Calculated properties

formula  symmetry  theory  remark  result
Ce3N2Te2  C2/m  r2SCAN  -  unit-cell volume 347.5 Å³; number of atoms in the cell 14; volume per atom 24.82 Å³
ordered CdS0.5Se0.5  Pmn2_1  PET-OMAD-S (machine-learned potential)  -  unit-cell volume (8 atoms) 211.1 Å³
Cs5AtBr4  Immm  r²SCAN+rVV10  -  unit-cell volume 993.0 Å³; number of atoms in the cell 20; volume per atom 49.65 Å³
MgHfZrPd  P4mm  r2SCAN  -  unit-cell volume (Z = 1) 79.68 Å³; volume per atom 19.92 Å³
AlInSe3  P6_3/mmc  revPBE+D3(BJ)  -  unit-cell volume (10 atoms) 236.7 Å³
Zn16Si8O31S  P1  r²SCANh  -  unit-cell volume (56 atoms) 642.3 Å³
Ba3Ge2Si2  Immm  r2SCAN  -  unit-cell volume (14 atoms) 410.9 Å³; volume per atom 29.35 Å³
Al2PdLaGe  C2  PBEsol  doubtful: it relaxed to a cell whose proportions differ from the given one's by over 8%  unit-cell volume 192.6 Å³; number of atoms in the cell 10
ZnZr4GeC2  P-6m2  PBE  -  unit-cell volume (Z = 1) 134.7 Å³; volume per atom 16.84 Å³
YSc2GaN4  I-4m2  PBE  -  unit-cell volume 194.0 Å³; number of atoms in the cell 16
Pd3O4  Cmmm  SevenNet-0 (machine-learned potential)  doubtful: it relaxed to a cell whose proportions differ from the given one's by over 8%  unit-cell volume (Z = 2) 170.1 Å³
In2AgCuS2Se2  P1  PBEsol  -  unit-cell volume (Z = 1) 190.9 Å³; volume per atom 23.86 Å³
Y2NiZn  P4/mmm  r²SCAN+rVV10  -  unit-cell volume (4 atoms) 82.30 Å³
AuBa2O2Cl  R-3m  r2SCAN  -  unit-cell volume (hexagonal axes, 18 atoms) 468.1 Å³; volume per atom 26.00 Å³
ReTb3O7  Amm2  r2SCAN  -  unit-cell volume 575.5 Å³; number of formula units Z 4
SnSi5  I-4m2  PET-OMat-S (machine-learned potential)  -  unit-cell volume (12 atoms) 271.5 Å³
ordered Sc0.5Al0.5N  R-3m  PBEsol  -  unit-cell volume (hexagonal axes) 116.9 Å³; number of atoms in the cell 12
MgAl4  C2/m  MEAM (force field)  -  unit-cell volume (Z = 2) 177.8 Å³
spinel Cr2CaO4  -  PBE  -  unit-cell volume (Z = 8) 664.2 Å³
Ta2SrSb2O9  I4/mmm  HSE06  -  unit-cell volume 362.6 Å³; number of formula units Z 2; volume per atom 12.95 Å³
AlCrV2O6  R3  HSE06  -  unit-cell volume (hexagonal axes) 286.5 Å³; number of formula units Z 3
Ta2AgNaN4  P-3m1  HSE06  -  unit-cell volume 101.2 Å³; number of formula units Z 1
Sr2Te5  Cmcm  r²SCAN+rVV10  -  unit-cell volume (Z = 4) 931.0 Å³
Mg2ZrCu  I4/mmm  SevenNet-l3i5 (machine-learned potential)  -  unit-cell volume 311.5 Å³; number of atoms in the cell 16
ZrSc3N4  Pm-3m  r2SCAN  -  unit-cell volume (Z = 1) 92.08 Å³
RhTi2Si2  P4/mbm  r2SCAN  -  unit-cell volume (Z = 2) 145.2 Å³
ZnAgHf4  P4/mmm  r2SCAN  -  unit-cell volume (6 atoms) 119.9 Å³
Cu4Ge2Se3S3  Pm  PET-OMAD-S (machine-learned potential)  -  unit-cell volume 245.5 Å³; number of formula units Z 1
fcc Pt  -  GFN1-xTB (tight binding)  -  unit-cell volume (4 atoms) 69.30 Å³
VLa3Sb5  P6_3/mcm  r²SCAN+rVV10  -  unit-cell volume (Z = 2) 495.5 Å³
ordered Mg0.5Zn0.5BeS2  P-42m  rSCAN  -  unit-cell volume 140.4 Å³; number of atoms in the cell 8
Zn3MgS2Se2  P3m1  PBE+D3  -  unit-cell volume 174.6 Å³; number of formula units Z 1